At the r²SCAN+U+rVV10 level, Fe₂NaI₈ (space group C2/m, no. 12) shows an avg. Bader charge (Na) of 0.86 e, an avg. Bader charge (Fe) of 1.13 e and an avg. Bader charge (I) of -0.39 e.
At the HSE06 level, the (010) surface of NaMn2H2Si3BO11 (space group P-1) (ending in O over 2 O, from the bulk band edges) shows an E_vac − E_VBM of 6.1 eV.
According to HSE06, H_C in 3C-SiC (remark: further charges may be stable) has a trap level Et − Ev (3+/+) of 0.90 eV, a trap depth Ec − Et (3+/+) of 1.33 eV, a trap level Et − Ev (+/0) of 2.05 eV and a trap depth Ec − Et (+/0) of 0.18 eV.
According to r²SCAN+rVV10, the Hf₂La₂O₅Se₂(101) surface (space group I4/mmm, no. 139) (t_film = 4.0 Å) has a γ_surf of 1.0 J/m2.
At the r²SCAN+U level, MnCu₆O₈ (space group Fm3̄m, no. 225) shows a shear modulus of 34.7 GPa, an E-modulus of 96.6 GPa, a negative ratio of transverse to axial strain of 0.39, a density ρ of 5.06 g/cc, a bulk modulus under hydrostatic loading of 150 GPa and a universal elastic anisotropy (AU) of 0.09.
At the WC level, CdHg3S2TeSe (space group Imm2) (Imm2 order with 50% unlike pairs) (remark: doubtful: it includes the strain energy of another functional's geometry) shows an energy relative to the ordered Amm2 structure of -3.310 meV atom⁻¹.
According to r²SCAN with HSE06 band edges, Caᵢ in Ca₂Se₃O₈ (space group P1̄, no. 2) (remark: further charges may be stable) has a trap level Et − Ev (2+/+) of 2.13 eV, a trap depth Ec − Et (2+/+) of 2.79 eV, a trap level Et − Ev (+/0) of 2.74 eV and a trap depth Ec − Et (+/0) of 2.18 eV.
According to PET-OMat-S (machine-learned potential), Ru_Co (13-fold site) in PdCo₄Ti₅ (space group P4/mmm, no. 123) (1 of 16 replaced) has an energy of substitution of -0.6 eV.
According to r2SCAN, Sr2Pd3AuSi4 (space group P-4m2) has an imaginary dielectric function ε2 (interband only) at 3 eV of 8.2 and an imaginary dielectric function ε2 (interband only) at 5 eV of 5.9.
According to r²SCAN+rVV10, SnSrP (space group P4/nmm, no. 129) has a principal component of the electric field gradient at the phosphorus site of 7.38 ×10²¹ V/m² and a (Vxx − Vyy)/Vzz at the P site of 0.00.
At the r²SCAN+DMFT at 600 K level, Cu₂BiNaF₈ (space group I422, no. 97) (double counting: following, bands: r2scan, kelvin: 600) shows a magnetic-ion PDOS normalized to the total DOS at the poorer DMFT gap edge (0 when the gap is absent or determined by a wide band) of 58 %.
At the r²SCAN+rVV10 level, Cu₂MoO₇Se (space group P2₁/c, no. 14) shows a magnetic moment of 0.0 μB per atom.
According to the study of a defect (r²SCAN, against HSE06's band edges), Sb_Te in Zn₅Te₄Se (space group I4̄, no. 82) has a defect formation energy for a midgap Fermi level, minimized over the allowed atomic chemical potentials of 0.26 eV.
At the r²SCAN+rVV10 level, the Zn(0001)/InSbS₃(001) interface (remark: this method failed a lab check: work of separation) shows an ideal work of separation of 0.30 J/m2.
At the r2SCAN level, Al₄Zn₂Sr₃ (space group P6̄m2, no. 187) shows an electron occupation of the 3d subshell per zinc atom of 10, an occupied Zn 3d band centre relative to EF of -7.30 eV, an electron occupation of the 3p subshell per aluminum atom of 2.8 and an occupied Al 3p band centre relative to EF of -1.83 eV.
According to r²SCAN+rVV10, the NiSb₂(010)/Cu₂ZnSnS₄(001) interface (remark: this method failed a lab check: work of separation) has an ideal work of separation of 0.92 J/m2.
According to HSE06+BSE, LaSc3O6 (space group R3) (remark: doubtful) has an electron–hole binding energy of the lowest direct excitonic state of 0.659 eV, a lowest optically allowed excitonic transition energy of 5.447 eV and a refractive index n at 589 nm with electron-hole interaction of 2.177.
According to MACE-MPA-0 (machine-learned potential), NbHfPb₂Se₆ (space group P4/mmm, no. 123) has a formation energy per atom of -0.6 eV per atom.
At the r²SCAN+rVV10 level, Tl2BaTcI8 (space group P-1) shows an atomic volume of 41 Å³ per atom.
According to r2SCAN, the (10-13) surface of ZrCuGa (space group P63/mmc) has a γ_surf of 1.7 J/m2.
According to HSE06, BiLa₃NSe (space group P2₁/m, no. 11) has a calculated band gap of 0.0 eV.
At the r²SCAN+rVV10 level, Ag₂TeSe₄ (space group Pbam, no. 55) shows a real part ε1 of the complex permittivity for 633 nm light of 0.27 and a dielectric loss factor ε″ at 633 nm wavelength of 13.
At the r2SCAN level, Ca₄GeSb (space group P4/mmm, no. 123) shows a bulk resistivity times mean free path along the axis where the product is largest of 34.3 ×10⁻¹⁶ Ω m².
According to HSE06 with spin–orbit coupling, electrons in the conduction band of Al₁₁O₁₅N (space group P1, no. 1) has a thermoelectric power (TEP) at room temperature with doping of 1e+18 per cubic centimetre of -372 μV K⁻¹, a thermoelectric power (TEP) at room temperature with doping of 1e+19 per cubic centimetre of -184 μV K⁻¹ and a thermoelectric power (TEP) at room temperature with doping of 1e+20 per cubic centimetre of -54 μV K⁻¹.